First-principles data

Crystal, Space group, Case, Method, Remark, Result
wurtzite GaN, P63mc, interstitial Cr, r²SCAN with HSE06 band edges, further charges may be stable, zero phonon line (hole capture at charge +2) 1.62 eV; relaxation energy (hole capture at charge +2) 0.69 eV; mean phonon energy (hole capture at charge +2) 67 meV; classical barrier to nonradiative capture (hole capture at charge +2) 0.32 eV; emission peak if radiative (hole capture at charge +2) 0.93 eV
2H-molybdenum ditelluride, -, antisite Mo on the Te sublattice (MoTe), HSE06 hybrid DFT, further charges may be stable, zero phonon line (hole capture at charge -1) 0.61 eV; relaxation energy (hole capture at charge -1) 0.17 eV; mean phonon energy (hole capture at charge -1) 17 meV; lower bound on the Huang Rhys factor (hole capture at charge -1) 10.0; classical barrier to nonradiative capture (hole capture at charge -1) 0.29 eV; emission peak if radiative (hole capture at charge -1) 0.44 eV
BaAl4S7, Pmn21, "Cl on S's site, site 2a at 0 0.86 0.52", r²SCAN with HSE06 band edges, further charges may be stable, zero phonon line (hole capture at charge -1) 3.55 eV; relaxation energy (hole capture at charge -1) 1.53 eV; emission peak if radiative (hole capture at charge -1) 2.02 eV; emission width at 300 K (hole capture at charge -1) 0.71 eV
ZrMo2O8 (zirconium molybdate), "C2/m, monoclinic", Nb replacing Zr (NbZr), r²SCAN+rVV10 with HSE06 band edges, -, zero phonon line (hole capture at charge 0) 3.35 eV; relaxation energy (hole capture at charge 0) 0.81 eV; mean phonon energy (hole capture at charge 0) 86 meV; classical barrier to nonradiative capture (hole capture at charge 0) 1.99 eV; emission peak if radiative (hole capture at charge 0) 2.54 eV; emission width at 300 K (hole capture at charge 0) 0.64 eV
ferroelectric LiTaO3, R3c, Cl on O's site, r²SCAN with HSE06 band edges, further charges may be stable, zero phonon line (hole capture at charge 0) 4.84 eV; relaxation energy (hole capture at charge 0) 0.87 eV; mean phonon energy (hole capture at charge 0) 86 meV; lower bound on the Huang Rhys factor (hole capture at charge 0) 10.2; classical barrier to nonradiative capture (hole capture at charge 0) 4.53 eV; emission peak if radiative (hole capture at charge 0) 3.97 eV
Na3SbO3, I-43m, Ce on Na's site, r²SCAN with HSE06 band edges, -, zero phonon line (hole capture at charge +1) 2.08 eV; relaxation energy (hole capture at charge +1) 0.39 eV; mean phonon energy (hole capture at charge +1) 68 meV; lower bound on the Huang Rhys factor (hole capture at charge +1) 5.7; emission peak if radiative (hole capture at charge +1) 1.69 eV
Na3NdSc2Te6, "C2/m, monoclinic", Zr replacing Nd (ZrNd), r²SCAN+rVV10 with HSE06 band edges, -, zero phonon line (hole capture at charge 0) 1.01 eV; relaxation energy (hole capture at charge 0) 0.21 eV; mean phonon energy (hole capture at charge 0) 21 meV; lower bound on the Huang Rhys factor (hole capture at charge 0) 9.8; classical barrier to nonradiative capture (hole capture at charge 0) 0.80 eV; emission peak if radiative (hole capture at charge 0) 0.81 eV
α-potassium bifluoride, -, H vacancy (VH), r²SCAN with HSE06 band edges, -, zero phonon line (electron capture at charge 0) 5.72 eV; relaxation energy (electron capture at charge 0) 2.77 eV; mean phonon energy (electron capture at charge 0) 62 meV; lower bound on the Huang Rhys factor (electron capture at charge 0) 44.6; classical barrier to nonradiative capture (electron capture at charge 0) 0.79 eV; emission peak if radiative (electron capture at charge 0) 2.95 eV
K3O3SV, "P21/m, monoclinic", H interstitial (H_i), r²SCAN with HSE06 band edges, -, zero phonon line (hole capture at charge 0) 2.64 eV; relaxation energy (hole capture at charge 0) 0.99 eV; mean phonon energy (hole capture at charge 0) 69 meV; lower bound on the Huang Rhys factor (hole capture at charge 0) 14.2; classical barrier to nonradiative capture (hole capture at charge 0) 0.69 eV; emission peak if radiative (hole capture at charge 0) 1.66 eV
pseudowollastonite-type strontium metasilicate, -, "Cl replacing O (ClO), 8f lattice site located at 0.22, 0.41, 0.38", r²SCAN with HSE06 band edges, -, zero phonon line (hole capture at charge -1) 4.15 eV; relaxation energy (hole capture at charge -1) 1.66 eV; mean phonon energy (hole capture at charge -1) 61 meV; lower bound on the Huang Rhys factor (hole capture at charge -1) 27.3; classical barrier to nonradiative capture (hole capture at charge -1) 0.93 eV; emission peak if radiative (hole capture at charge -1) 2.49 eV
CsOH (cesium hydroxide), "Pnma, orthorhombic", Cs vacancy (VCs), r²SCAN with HSE06 band edges, further charges may be stable, zero phonon line (electron capture at charge 0) 3.89 eV; relaxation energy (electron capture at charge 0) 1.58 eV; mean phonon energy (electron capture at charge 0) 111 meV; classical barrier to nonradiative capture (electron capture at charge 0) 0.84 eV; emission peak if radiative (electron capture at charge 0) 2.31 eV; emission width at 300 K (electron capture at charge 0) 1.00 eV
Ni2O7Sc2, "Fd-3m, cubic", native Ni interstitial (Ni_i), r²SCAN with HSE06 band edges, further charges may be stable, zero phonon line (electron capture at charge +3) 1.34 eV; relaxation energy (electron capture at charge +3) 0.30 eV; mean phonon energy (electron capture at charge +3) 57 meV; emission peak if radiative (electron capture at charge +3) 1.04 eV; emission width at 300 K (electron capture at charge +3) 0.34 eV